Calculated properties

Br2 Cs1 Li1 [P4/nmm, tetragonal] by r²SCAN+rVV10 => E_form -1.90 eV per atom
YCuOSe [P4/nmm], N on O's site, in the growth that favours it most by r²SCAN with HSE06 band edges => charge-state 0 formation energy (E_F at the VB maximum) 2.81 eV, charge-state -1 formation energy (E_F at the VB maximum) 2.85 eV
Se4 Sn3 Te2 [P3m1, trigonal], P = 2 GPa by r²SCAN+D3(BJ) => volumetric strain -5.894 %
In1 P2 Rb1 Se7 [C2, monoclinic] by r²SCAN+rVV10 shifted to the HSE06 gap => theoretical blueshift of the absorption onset from the bandgap 0.12 eV, direct-transition absorption onset at α = 10 × 10⁴ cm⁻¹ 2.69 eV, coefficient of direct absorption for 589 nm light 0.00 per μm, theoretical maximum power conversion efficiency of a 0.5 μm thick solar cell from direct absorption 15.5 %
BaMoON2 [C2221], holes by HSE06 + spin-orbit coupling => thermopower S with 1e+18 carriers/cm³ at 900 K 808 μV K⁻¹, thermopower S with 1e+19 carriers/cm³ at 900 K 610 μV K⁻¹, thermopower S with 1e+20 carriers/cm³ at 900 K 412 μV K⁻¹, thermopower S with 1e+21 carriers/cm³ at 900 K 219 μV K⁻¹
C₁₅H₁₂CoN₆O₃ [P1̄, triclinic] by r²SCAN+rVV10 => total magnetic moment per atom 0.08 μ_B/atom
Fe1 Ir2 Ni1 [I4/mmm, tetragonal] by r²SCAN => 3d orbital population per Fe atom (occupied states) 6.5, occupied Fe 3d band center relative to the Fermi level -3.62 eV, 3d orbital population per Ni atom (occupied states) 8.7, occupied Ni 3d band center relative to the Fermi level -2.38 eV, 5d orbital population per Ir atom (occupied states) 8.0, occupied Ir 5d band center relative to the Fermi level -3.43 eV
Cu1 Ga2 Y2 [P4/mbm, tetragonal] by r²SCAN => principal EFG component V_zz at the Y site -5.31 ×10²¹ V/m², asymmetry parameter of the electric field gradient at Y 0.82, principal EFG component V_zz at the Cu site -0.36 ×10²¹ V/m², asymmetry parameter of the electric field gradient at Cu 0.00, absolute value of eQV_zz/h at the copper nucleus 1.90 MHz, highest Cu NQR frequency 0.950 MHz
Al2 Cs3 P3 [P2₁/m, monoclinic] by HSE06 => theoretical electronic band gap 1.94 eV
Zr2Nb2Pt [I4/mmm] by r²SCAN => principal EFG component V_zz at the Zr site 1.13 ×10²¹ V/m², asymmetry parameter of the electric field gradient at Zr 0.00, absolute value of eQV_zz/h at the zirconium nucleus 4.79 MHz, highest Zr NQR frequency 1.44 MHz, principal EFG component V_zz at the Nb site 6.53 ×10²¹ V/m², asymmetry parameter of the electric field gradient at Nb 0.00
Cd1 F6 Zr1 [Fm3̄m, cubic], P = 16 GPa by PBEsol => V/N 16.2 Å³/atom
B4 Co2 Ta1 [Immm, orthorhombic] by MS-B86bl => D(E) averaged from about 0.2 eV below to about 0.2 eV above E_F 0.246 states/eV per atom
boron subarsenide (011̄2) (R3̄m)/strontium titanate (110) (Pm3̄m) by r²SCAN+rVV10 with HSE06 band edges => VBM of B₆As relative to SrTiO₃ 1.83 eV, CBM of B₆As relative to SrTiO₃ 1.89 eV
F1 Na1 O4 P1 Y1 [C2/m, monoclinic], substitutional S impurity at the F site by r²SCAN with HSE06 band edges (remark: further charges may be stable) => zero-phonon transition energy for electron capture by the q = 0 defect 4.20 eV, lattice reorganization energy λ (e⁻ capture, initial q = 0) 1.41 eV, mean energy of the phonons coupled to electron capture by a center of charge 0 59 meV, lower-bound Huang-Rhys factor for capture of an electron by the defect with charge 0 23.8, classical electron capture barrier for charge state 0 1.38 eV, emission peak energy for radiative electron capture in charge state 0 2.79 eV
Al1 In1 Pt6 [P4/mmm, tetragonal] by PBEsol => lowest optical phonon frequency at Γ (imaginary shown as negative) 73.52 cm⁻¹
WC-type ZrSe [P-6m2] by r²SCAN => daylight transmittance at a film thickness of 10 nm 28 %, plasmonic FOM (−Re ε/Im ε) at 633 nm 0.00, reflectivity R(λ = 633 nm) 48 %, absolute reflectance anisotropy between polarizations at 633 nm 8 points, average interband ε_2 from 800 to 2500 nm 16.7, mean absorption cross section per unit volume of a small sphere in water at wavelengths from 700 to 1350 nm 3.3 μm² per μm³